First-principles data

Ag2HgSnS4 (No. 121), uniaxial [001] strain of -1% / HISS / calculated smallest direct gap 1.530 eV / energy relative to the unstrained cell 0.249 meV/atom / uniaxial stress, positive in tension -0.321 GPa [measured: unstrained Ag2HgSnS4 (wurtzite-stannite, Pmn21): band gap = 1.32 eV]
MoFe2Pt3 (No. 123) / DFT (r2SCAN) / log moment slope with log volume 0.42 / hydrostatic bulk modulus 236 GPa